Computed values

Within r2SCAN, AlCuHg₂S₄ in No. 82 (absolute temperature 300 K) is found to have a frequency at 50% cumulative lattice thermal conductivity for 100 nm grains of 31 cm^-1 and a frequency at 90% cumulative lattice thermal conductivity for 100 nm grains of 159 cm^-1.